Compound & Symmetry & Method & Remark & Net magnetic moment [μB per formula unit] \\
\hline
Gd$_2$PuO$_6$ & Immm & r2SCAN+U & - & 16.00 \\
Ca2FeO3 & Immm & r2SCAN+SOC & another spin order may be lower & 3.05 \\